First-principles data

Task: estimate the GGA-PBEsol result for In at the Si position (4-fold site) in La2AuCu4Si3 (space group C222) (1 in 9).
Answer: DOS within ~0.4 eV of E_F 0.463 states/eV per atom

Q: What does HSE06+D3(BJ) give for HfGe3S2Se6 (space group Pm)?
A: The DOS within ~0.4 eV of E_F is 0.116 states/eV per atom.

Q: What does GGA-PBEsol give for Y at the La position in LaGa2 (space group Cmmm) (under -2.4% of biaxial strain in the (11-20) plane, 25% Y)?
A: The DOS within ~0.4 eV of E_F is 0.554 states/eV per atom.

Q: What does r²SCAN give for a neutral La interstitial in LaY3As4 (space group Cmmm) (32-atom cell)?
A: The DOS within ~0.4 eV of E_F is 0.229 states/eV per atom.

Task: estimate the HSE result for Ti substituting for Sc (next to 3 As, 1 Ge and 2 Se) in Sc4GeAs2Se (space group P2/m) (6.25% Ti).
Answer: DOS within ~0.4 eV of E_F 0.172 states/eV per atom

Q: What does GAM give for Au substituting for Sn in Ta3Sn (space group Pm-3n) (1 in 8)?
A: The DOS within ~0.4 eV of E_F is 0.991 states/eV per atom.

Task: estimate the GGA-PBEsol result for a neutral Pd vacancy in SrPd2ZnGa (space group I-4m2) (25-atom cell).
Answer: DOS within ~0.4 eV of E_F 0.450 states/eV per atom

Task: estimate the r2SCAN+rVV10 result for LaPdGeP (space group P4/nmm).
Answer: DOS within ~0.4 eV of E_F 0.458 states/eV per atom

Q: What does HSE give for Bi at the Ti position (site 5 of 6) in Magnéli phase Ti6O11 (space group P-1) (1 in 12)?
A: The DOS within ~0.4 eV of E_F is 0.117 states/eV per atom, the spin polarization ratio near the Fermi energy is 57.58 %, the total spin magnetic moment of the cell is 3 μB and the largest atomic spin magnetic moment is 0.648 μB.

Task: estimate the GGA-PBEsol result for Ti3TaC3 (space group Cmcm) (+1.6% biaxial strain in the (010) plane).
Answer: DOS within ~0.4 eV of E_F 0.378 states/eV per atom, energy relative to the unstrained structure 9.016 meV per atom and average in-plane stress (tensile positive) 7.650 GPa

Q: What does DFT-LDA give for Sn3Ge4 (space group P-1)?
A: The DOS within ~0.4 eV of E_F is 0.078 states/eV per atom.

Q: What does LDA (VWN) give for Li substituting for Pd (site 3 of 6) in CoPd (space group P3m1) (16.7% Li)?
A: The DOS within ~0.4 eV of E_F is 0.992 states/eV per atom, the spin polarization ratio near the Fermi energy is -48.63 %, the total spin magnetic moment of the cell is 11.33 μB and the largest atomic spin magnetic moment is 1.806 μB.

Task: estimate the GGA-PBEsol result for Ag7AuCd2Sb (space group Cm).
Answer: DOS within ~0.4 eV of E_F 0.269 states/eV per atom

Task: estimate the rMS-RPBEl result for Mg6NiPtPd4 (space group I4/mmm) (-0.8% uniaxial strain along [001]).
Answer: DOS within ~0.4 eV of E_F 0.305 states/eV per atom

Task: estimate the AM05 result for Pb2CdSnTe4 (space group F222).
Answer: DOS within ~0.4 eV of E_F 0.083 states/eV per atom

Q: What does r²SCAN give for a neutral Rh vacancy (4-fold site) in Rh5GaS8 (space group I-4m2) (28-atom cell)?
A: The DOS within ~0.4 eV of E_F is 0.396 states/eV per atom.

Task: estimate the SG4 result for titanium disilicide (space group P2_1/m).
Answer: DOS within ~0.4 eV of E_F 0.285 states/eV per atom

Task: estimate the GGA-PBEsol result for a neutral interstitial O atom in Nb15In (space group Pm-3m) (32-atom cell).
Answer: DOS within ~0.4 eV of E_F 0.986 states/eV per atom

Task: estimate the r²SCAN result for a neutral C interstitial in Ti3PtC2 (space group P63/mmc) (48-atom cell).
Answer: DOS within ~0.4 eV of E_F 0.479 states/eV per atom

Task: estimate the r²SCAN result for VFe5S8 (space group Pm) (-2.4% biaxial strain in the (001) plane, other dimensions held).
Answer: DOS within ~0.4 eV of E_F 0.611 states/eV per atom, energy relative to the unstrained structure 12.30 meV per atom and average in-plane stress (tensile positive) -5.571 GPa

Q: What does r²SCAN give for CoPd2Ni (space group Cmmm) (remark: doubtful: the cell isn't fully relaxed)?
A: The DOS within ~0.4 eV of E_F is 0.840 states/eV per atom, the spin polarization ratio near the Fermi energy is -68.96 % and the largest atomic spin magnetic moment is 2.193 μB.

Q: What does optB88-vdW give for a neutral interstitial B atom in SrMg6Al2 (space group P4/mmm) (72-atom cell)?
A: The DOS within ~0.4 eV of E_F is 0.432 states/eV per atom.

Q: What does MS1 give for a neutral Y vacancy (next to 1 As, 2 P and 3 Se) in Y4AsPSe2 (space group P2/m) (32-atom cell)?
A: The DOS within ~0.4 eV of E_F is 0.267 states/eV per atom.

Q: What does DFT-LDA give for CaScCu2Ga2 (space group P-3m1)?
A: The DOS within ~0.4 eV of E_F is 0.519 states/eV per atom.